When V6MoSe11S3 in R3 is calculated with r2SCAN+D4, the exfoliation energy normalised by in-plane area is 18.8 meV Å⁻².
We ran r2SCAN+rVV10 on C14H12FeN2O6 in C2/c and found that its exfoliation energy normalised by in-plane area is 12.1 meV Å⁻², its exfoliation energy E_exf is 11 meV per atom, its ionization potential (IP) of the isolated layer is 2.89 eV and its monolayer electron affinity is 1.77 eV.
We ran r2SCAN+rVV10 on TeO3 in C2/m and found that its exfoliation energy normalised by in-plane area is 16.6 meV Å⁻², its exfoliation energy E_exf is 48 meV per atom and its ionization potential (IP) of the isolated layer is 9.63 eV.
When CeSe2Cl2 in C2/m is calculated with r2SCAN+rVV10, the exfoliation energy normalised by in-plane area is 14.2 meV Å⁻², the exfoliation energy E_exf is 64 meV per atom, the ionization potential (IP) of the isolated layer is 6.23 eV and the monolayer electron affinity is 5.55 eV.